| compound | space group | method | result |
|---|---|---|---|
| KTbS2 | R-3m | r2SCAN | conventional cell volume (hexagonal axes) 312.8 Å³; number of atoms in the cell 12 |
| La2Pt8NiPd | P-6m2 | HSE06 | volume of the unit cell (12 atoms) 217.0 Å³ |